Calculated properties

Q: What does r2SCAN meta-GGA give for Gd₂SiO₄(CO₃) (space group P1̄, triclinic)?
A: The 2p orbital population per C atom (occupied states) is 1.4, the carbon 2p band centre (filled states only, valence band top at zero) is -6.11 eV, the 2p orbital population per O atom (occupied states) is 4.9 and the oxygen 2p band centre (filled states only, valence band top at zero) is -2.70 eV.

Task: estimate the r2SCAN+rVV10 result for a film of Al(111) (Fm3̄m) on Zr₂N₂S(0001) (P6₃/mmc).
Answer: shortest interatomic distance across the interface 1.97 angstrom and interfacial dipole -0.126 eV

Task: estimate the HSE06 hybrid DFT result for RuPd₂NiGe₂ (space group P4̄m2, tetragonal) (remark: doubtful: it includes the strain energy of another functional's geometry).
Answer: formation energy from the elements -0.42 eV atom⁻¹

Task: estimate the HSE06+BSE result for SrTiF6 (space group Fm-3m).
Answer: binding energy Eb of the lowest-energy direct exciton 3.993 eV, energy of the lowest optically active exciton 4.374 eV and index of refraction n at a wavelength of 589 nm accounting for electron-hole attraction 1.529